* FeB-type LaSi [Pnma], (100) surface, ending in La over Si: r²SCAN displacement of surface lanthanum atoms away from the middle of the slab -0.15 Å
* geversite (PtSb₂), (111) surface plane, outermost layer 3 Sb, subsurface Sb: r²SCAN displacement of surface antimony atoms away from the middle of the slab -0.32 Å
* orthorhombic YAlGe [Cmcm, #63], (130) surface plane, outermost layer Ge, subsurface Y: r²SCAN displacement of surface germanium atoms away from the middle of the slab 0.04 Å
* triclinic Pb(AsF₆)F [P1̄, #2], (011) surface plane, outermost layer PbF, subsurface F: r2SCAN+rVV10 displacement of surface fluorine atoms away from the middle of the slab -0.01 Å, displacement of surface lead atoms away from the middle of the slab -0.25 Å
* tetragonal Ca₄InO₅ [I4/m, #87], (110) surface plane, outermost layer a half layer of InO, subsurface CaO: r²SCAN displacement of surface indium atoms away from the middle of the slab 0.43 Å, displacement of surface oxygen atoms away from the middle of the slab -0.48 Å
* orthorhombic SmAuAl [Pnma, #62], (001) surface plane, outermost layer Sm, subsurface Au: r²SCAN displacement of surface samarium atoms away from the middle of the slab -0.12 Å
* beta-HfMo₂O₈ [C2/c, #15], (001) surface plane, outermost layer O, subsurface O and O: r²SCAN displacement of surface oxygen atoms away from the middle of the slab 0.06 Å
* tetragonal LiUN₂ [I4₁/amd, #141], (103) surface plane, outermost layer U, subsurface N: r²SCAN displacement of surface uranium atoms away from the middle of the slab -0.18 Å
* orthorhombic Mn₃Ta₂S₈ [Pbam, #55], (110) surface plane, outermost layer Mn, subsurface S, S and Ta: r²SCAN displacement of surface manganese atoms away from the middle of the slab -0.07 Å
* orthorhombic Ti₂Pd₃ [Cmcm, #63], (001) surface plane, outermost layer Ti₂Pd₃, subsurface Ti₂Pd₃: r²SCAN displacement of surface titanium atoms away from the middle of the slab -0.04 Å
* Pd3Be [Cmcm], (001) surface, ending in Pd over PdBe: r²SCAN displacement of surface palladium atoms away from the middle of the slab -0.14 Å
* monoclinic Sr₂Ir(OH)₈ [P2₁/c, #14], (010) surface plane, outermost layer H, subsurface O: r²SCAN displacement of surface hydrogen atoms away from the middle of the slab 0.41 Å
* monoclinic LaAl₃O₆ [C2/c, #15], (110) surface plane, outermost layer 2 O, subsurface Al: r²SCAN displacement of surface oxygen atoms away from the middle of the slab -0.07 Å
* orthorhombic Li₃SbS₃ [Pna2₁, #33], (100) surface plane, outermost layer S, subsurface Li: r²SCAN displacement of surface sulfur atoms away from the middle of the slab -0.03 Å
* FeMoN2 [P63/mmc], (0001) surface, ending in half a plane of Fe over N: r²SCAN displacement of surface iron atoms away from the middle of the slab -0.24 Å
* wurtzite InBi, (101̄0) surface plane, outermost layer InBi, subsurface InBi: r2SCAN+rVV10 displacement of surface indium atoms away from the middle of the slab -0.68 Å, displacement of surface bismuth atoms away from the middle of the slab 0.30 Å